Simulation summary

r2SCAN+rVV10 gives Sr5Ca3Te8 [R-3m] a square root of the per-axis mean-square displacement (MSD) of Sr at 0 K of 0.045 Å, a square root of the per-axis mean-square displacement (MSD) of Ca at 0 K of 0.056 Å and a square root of the per-axis mean-square displacement (MSD) of Te at 0 K of 0.041 Å.
r2SCAN+U predicts that σ-nickel diphosphate has a square root of the per-axis mean-square displacement (MSD) of Ni at 0 K of 0.041 Å, a square root of the per-axis mean-square displacement (MSD) of P at 0 K of 0.038 Å and a square root of the per-axis mean-square displacement (MSD) of O at 0 K of 0.057 Å.